Co1 Sn2 Y2 in No. 12 by r2SCAN -> field gradient Vzz (Co) 0.98 ×10²¹ V/m², field gradient's asymmetry (Co) 0.75, quadrupole coupling size (Co) 9.91 MHz, highest NQR line (Co) 2.00 MHz
As3 Nb5 in No. 62 by r2SCAN (remark: metallic, and in good metals electrons carry most of the heat) -> bulk over shear modulus 2.06, longitudinal sound speed 6.06 km/s, transverse sound speed 3.29 km/s, mean sound speed 3.67 km/s, Debye temperature 424 K, minimum lattice thermal conductivity 1.1 W/(m K)
(101̄0) Au1 Sn1 Y1 surface in No. 186, top layer a half layer of Y, then AuSn by r2SCAN -> tensile surface stress averaged over directions 0.0 N/m
C2 Pd1 Y4 in No. 63 by r2SCAN -> field gradient Vzz (Pd) -5.88 ×10²¹ V/m², field gradient's asymmetry (Pd) 0.04, quadrupole coupling size (Pd) 93.8 MHz, highest NQR line (Pd) 28.1 MHz, field gradient Vzz (C) 0.38 ×10²¹ V/m², field gradient's asymmetry (C) 0.82
CuC₃N₂H₄Cl₃ in No. 2 by HSE06 -> sizes of the largest moments within atomic spheres (Cu) 0.66 μB
Nb5 Sn2 Ta1 in No. 115 by r2SCAN -> shear modulus 44.0 GPa, Young's modulus 122 GPa, Poisson ratio 0.38, density 9.84 g/cm³, hydrostatic bulk modulus 175 GPa, universal anisotropy index 1.2
Cl1 O1 Sc1 in No. 59, isolated sheet, 1-layer by HSE06+D3 -> mean distance to the nearest neighbour 2.219 Å, height between the outermost atoms 5.516 Å, lattice constant a 3.461 Å, lattice constant b 3.951 Å
Ba1 Hg1 Se2 in No. 26, mercury-site vacancy, at (0.5, 0.14, 0.51) on the 2b Wyckoff position by r²SCAN+rVV10 with HSE06 band edges -> unpaired electrons (charge +4) 0.00, unpaired electrons (charge +2) 0.00, unpaired electrons (charge -1) 1, unpaired electrons (charge -2) 0.00
CoH10As4O16 in P-1 by r²SCAN+U+rVV10 -> calculated least direct gap 3.31 eV
Mn1 O6 Sr2 Ta1 in No. 14, evaluated at temperature T = 300 K by r²SCAN+U -> frequency below which heat is carried (50%) 68 cm-1, frequency below which heat is carried (90%) 312 cm-1
H6 Na1 Os1 Y1 in No. 216, under 8 GPa pressure by PBEsol -> lowest optical phonon at the zone centre (negative if imaginary) 186.2 cm⁻¹, mean electronic relative permittivity 5.626, long-wavelength refractive index (mean over directions) 2.372, birefringence (extraordinary less ordinary index) 0.000
BiPt3O8 in P63mc, at 600 K by r2SCAN -> median speed (heat carriers along the worst direction) 1.1 km/s, median lifetime (heat carriers along the worst direction) 25 ps